Simulation summary

Crystal; Symmetry; System; Functional; net magnetic moment change Δμ [μ_B]
lithium tetracyanoborate; P-43m; neutral V_C defect, carbon-rich environment; DFT (r2SCAN); 0.0
ordered Al2CSe0.5S0.5; I-4; neutral V_C defect, lattice site 2a (0 0 0), μ_C at the C-rich limit; DFT (r2SCAN); 0.0
Y2ZnS4; Pnma; neutral V_Zn defect, zinc-rich environment; DFT (r2SCAN); 0.0
Ba2MoO5; Pna21; neutral V_Ba defect, lattice site 4a (0.02 0.21 0.0), μ_Ba at the Ba-rich limit; DFT (r2SCAN); 0.0
Ba3Ti3O8; P-1; neutral V_O defect, O-rich chemical potentials, position 2i, (x, y, z) = (0.17, 0.66, 0.34); r2SCAN+U; 8
MnBO3; C2/c; neutral V_Mn defect, manganese-rich environment; r2SCAN+U; -7
SnGeO4; Cmmm; neutral Sn vacancy, Sn-rich; DFT (r2SCAN); 0.0
α-zinc pyrovanadate; -; neutral v_Zn defect, zinc-rich environment; DFT (r2SCAN); 0.0
ordered Hf0.5Ti0.5O2; I41/a; neutral V_Ti defect, titanium-rich environment; DFT (r2SCAN); 0.0
chromium(II) fluoride; P21/c; neutral V_Cr defect, chromium-rich environment; r2SCAN+U; -6
ordered W0.5Mo0.5S2; Cmm2; neutral V_W defect, tungsten-rich environment; r2SCAN+rVV10; 0.0
VSiO(PO4)2; P4/ncc; neutral v_Si defect, silicon-rich environment; r2SCAN+U; 0.0